Computed values

Within HSE, Ca4GeTe3S2 in No. 1 is found to have a cell volume (10 atoms) of 285.1 Å³ and a volume per atom of 28.51 Å³. Within GGA-PBEsol, B5P3BiSb in No. 160 is found to have a cell volume (hexagonal axes, 30 atoms) of 430.9 Å³ and a volume per atom of 14.36 Å³. rock-salt lanthanum monotelluride was studied in GGA-PBE, where its cell volume equals 275.1 Å³ and its number of formula units Z equals 4. Within r²SCAN, In4GaN5 in No. 87 is found to have a cell volume (20 atoms) of 241.3 Å³.